DFT results

Task: estimate the r2SCAN+D3(BJ) result for Pd3TeSSe4 (P3m1).
Answer: unit cell volume (9 atoms) 179.7 Å³

Task: estimate the MACE-MPA-0 (machine-learned potential) result for tetragonal BaLaO (No. 129).
Answer: unit cell volume 227.9 Å³, number of atoms in the cell 6 and volume per atom 37.99 Å³

Q: What does GGA-PBEsol give for monoclinic PtIr2NiSi4 (No. 6)?
A: The volume of the conventional unit cell (Z = 1) is 110.5 Å³.

Task: estimate the r²SCAN result for BaMgSn (P4/nmm).
Answer: unit-cell volume (6 atoms) 199.6 Å³

Task: estimate the optPBE-vdW result for rhombohedral MnCdSe2 (No. 166).
Answer: unit cell volume (hexagonal axes) 282.9 Å³ and number of formula units Z 3

Task: estimate the MS2 result for tetragonal NbPt6Ga (No. 123).
Answer: volume of the conventional unit cell 120.0 Å³, number of formula units Z 1 and volume per atom 14.99 Å³

Task: estimate the GGA-PBE result for epsilon-ZrH2.
Answer: unit cell volume 55.12 Å³ and number of atoms in the cell 6

Q: What does GGA-PBEsol give for Ti5Rh4Al (P4/mmm)?
A: The volume of the conventional unit cell (Z = 1) is 147.0 Å³.

Task: estimate the GGA-PBEsol result for gamma-GeTe.
Answer: cell volume (8 atoms) 211.4 Å³

Q: What does GGA-PBE give for tetragonal Ga2TeS (No. 123)?
A: The cell volume (4 atoms) is 89.86 Å³.

Task: estimate the r2SCAN+rVV10 result for orthorhombic LiCa2AlC2 (No. 72).
Answer: volume of the unit cell (Z = 4) 327.8 Å³ and volume per atom 13.66 Å³

Task: estimate the SevenNet-l3i5 (machine-learned potential) result for rhombohedral Nb3W3PtAl (No. 146).
Answer: volume of the conventional unit cell (hexagonal axes, 24 atoms) 401.1 Å³

Q: What does GGA-PBEsol give for LaYPd4Al2 (P-6m2)?
A: The volume of the unit cell (8 atoms) is 153.3 Å³.

Task: estimate the r²SCAN result for trigonal Rb3LaNp2O9 (No. 164).
Answer: unit cell volume (15 atoms) 251.4 Å³ and volume per atom 16.76 Å³

Q: What does optB88-vdW give for MoRuGe2 (P21)?
A: The volume of the conventional unit cell is 122.4 Å³ and the number of formula units Z is 2.

Q: What does GGA-PBE give for TiAl5 (P-62m)?
A: The unit-cell volume (6 atoms) is 99.21 Å³.

Q: What does PET-OMat-S (machine-learned potential) give for orthorhombic Co5Pd (No. 38)?
A: The volume of the conventional unit cell (Z = 4) is 280.2 Å³.

Task: estimate the GGA-PBEsol result for monoclinic ZrMnO4 (No. 14).
Answer: unit cell volume (Z = 2) 129.9 Å³

Task: estimate the r²SCAN result for La3Ag3Si2Ge (P-6).
Answer: volume of the conventional unit cell (Z = 1) 207.6 Å³

Task: estimate the r²SCAN result for monoclinic Li3Cu2O4 (No. 12).
Answer: unit-cell volume (18 atoms) 174.2 Å³

Q: What does GGA-PBEsol give for La3Bi2Te (Immm)?
A: The volume of the conventional unit cell is 412.8 Å³, the number of atoms in the cell is 12 and the volume per atom is 34.40 Å³.

Q: What does RPBE give for rock-salt ScP?
A: The volume of the conventional unit cell (Z = 4) is 154.2 Å³.

Task: estimate the r2SCAN+U result for triclinic Bi4MnFe3O12 (No. 1).
Answer: volume of the conventional unit cell (20 atoms) 251.0 Å³

Q: What does r²SCAN give for tetragonal Rb2HgO2 (No. 139)?
A: The volume of the unit cell (10 atoms) is 243.5 Å³ and the volume per atom is 24.35 Å³.